At the PBE+rVV10L level, 3C-GaP ((001) plane strained biaxially by +1.5%, remaining dimensions unchanged) shows a calculated Eg of 1.37 eV. Experiment gives unstrained GaP (sphalerite, F-43m) a band gap of 2.24 eV (298 K).
At the GW (G0W0@HSE06) level, Rb₄(O₂)Br₂ in I4/mmm shows a calculated Eg of 4.25 eV.